Computed values

Crystal  Space group  Theory  Result
CsNaMnCl6  P312  r2SCAN+U+rVV10  in-plane electron effective mass m*_ab 9.9 mₑ; electron effective mass along the c axis 9.1 mₑ
GaOF  P41212  r²SCAN  in-plane electron effective mass m*_ab 0.40 mₑ; electron effective mass along the c axis 0.33 mₑ
Tl3IBrF  P21/m  r2SCAN+rVV10  conduction-band effective mass along b 0.36 mₑ; m_e* at 20° from c 0.66 mₑ; effective mass of conduction electrons along a direction inclined 20° to the reciprocal lattice vector a* 1.1 mₑ
LiMgSbO4  Imma  r²SCAN  conduction-band effective mass along b 0.36 mₑ; electron effective mass along the c axis 0.43 mₑ; electron effective mass along a 0.49 mₑ
Li2SiF6  P42/mnm  r²SCAN  in-plane electron effective mass m*_ab 0.69 mₑ; electron effective mass along the c axis 0.65 mₑ
Sr3SnS4  I4/mmm  r2SCAN+rVV10  in-plane electron effective mass m*_ab 0.16 mₑ; electron effective mass along the c axis 2.4 mₑ
CsAgSnCl6  P312  r2SCAN+rVV10  in-plane electron effective mass m*_ab 2.0 mₑ; electron effective mass along the c axis 1.2 mₑ
ThGeI6  P-31m  r2SCAN+rVV10  in-plane electron effective mass m*_ab 1.7 mₑ; electron effective mass along the c axis 0.87 mₑ